DFT results

SnSiO4 [P21] was studied in rigid-ion Morse (force field) (remark: doubtful: it relaxed to a cell whose proportions differ from the given one's by over 8%), where its unit cell volume equals 174.1 Å³ and its number of atoms in the cell equals 12.
Within HSE06, In$_4$AlP$_3$Sb$_2$ [Imm2, no. 44] is found to have a unit cell volume of 560.0 Å³ and a number of formula units Z of 2.
YSF [P-6m2] was studied in LDA, where its unit cell volume (Z = 1) equals 47.50 Å³ and its volume per atom equals 15.83 Å³.
BeCd$_4$S$_5$ [I$\bar{4}$, no. 82] was studied in optB88-vdW, where its unit cell volume (20 atoms) equals 460.4 Å³ and its volume per atom equals 23.02 Å³.
Ta$_3$VPt$_4$Al$_4$ [P$\bar{4}$3m, no. 215] was studied in PBEsol, where its unit cell volume (12 atoms) equals 212.9 Å³.
TiNb$_3$MoNi [I4/mmm, no. 139] was studied in HSE06, where its unit cell volume equals 383.6 Å³, its number of atoms in the cell equals 24 and its volume per atom equals 15.98 Å³.
Within PBEsol, Sr$_2$BN$_2$H [R$\bar{3}$m, no. 166] is found to have a unit cell volume (hexagonal axes, 18 atoms) of 326.1 Å³ and a volume per atom of 18.12 Å³.
Within r²SCAN, sodium cuprate(III) (NaCuO$_2$) [C2/m, no. 12] is found to have a unit cell volume (Z = 2) of 91.04 Å³.
CSi$_3$ [R$\bar{3}$m, no. 166] was studied in PET-OMAD-S (machine-learned potential), where its unit cell volume (hexagonal axes) equals 182.8 Å³ and its number of atoms in the cell equals 12.
SrCoO$_6$I [P312, no. 149] was studied in PBEsol, where its unit cell volume equals 118.1 Å³ and its number of atoms in the cell equals 9.
GeSb$_2$SeTe$_3$ [Imm2, no. 44] was studied in r²SCAN, where its unit cell volume equals 445.2 Å³, its number of formula units Z equals 2 and its volume per atom equals 31.80 Å³.
Within vdW-DF2, L12 ThRh$_3$ is found to have a unit cell volume of 77.84 Å³ and a number of atoms in the cell of 4.